ScCoRuGe in F-43m, #216 was studied in r2SCAN, where its per-atom electron population of the occupied Sc(3d) states equals 2.0, its occupied Sc 3d band centre relative to E_F equals -2.84 eV, its per-atom electron population of the occupied Co(3d) states equals 8.0, its occupied Co 3d band centre relative to E_F equals -2.00 eV, its per-atom electron population of the occupied Ru(4d) states equals 7.6 and its occupied Ru 4d band centre relative to E_F equals -2.75 eV.